Computed values

## PtSnSe4 (P-3m1), neutral Sn_Se (site 1 of 4), 48-atom cell
r2SCAN+D3(BJ) results
calculated gap between filled and empty levels: 0.000 eV

## Sn3GeSi2 (I-4m2), neutral v_Sn (next to 4 Si), 30-atom cell
HSE06 results
calculated gap between filled and empty levels: 0.000 eV